Calculated properties

At the Boltzmann equation in r²SCAN level, tetragonal Mg4TeSe2S (P-4m2) shows a share of the lattice thermal conductivity that is tunnelling between modes at 300 K by the Boltzmann equation in r2SCAN of 0.66 %, a ratio of the best direction's lattice thermal conductivity to the worst's at 300 K by the Boltzmann equation in r2SCAN of 1.80, a lattice thermal conductivity in its worst direction at 300 K by the Boltzmann equation in r2SCAN of 6.86 W/(m K), a mean width of the phonons, as a share of their frequency, at 300 K by the Boltzmann equation in r2SCAN of 0.79 % and a mean lattice thermal conductivity in r2SCAN at 300 K of 10.5 W/(m K).
According to Boltzmann equation in r²SCAN, cotunnite hafnium oxide has a share of the lattice thermal conductivity that is tunnelling between modes at 300 K by the Boltzmann equation in r2SCAN of 6.00 %, a ratio of the best direction's lattice thermal conductivity to the worst's at 300 K by the Boltzmann equation in r2SCAN of 1.40, a lattice thermal conductivity in its worst direction at 300 K by the Boltzmann equation in r2SCAN of 6.24 W/(m K), a mean width of the phonons, as a share of their frequency, at 300 K by the Boltzmann equation in r2SCAN of 2.10 % and a mean lattice thermal conductivity in r2SCAN at 300 K of 7.64 W/(m K). Experiment gives HfO2 (phase not stated) a thermal conductivity of 1.1 W/(m K) (298 K).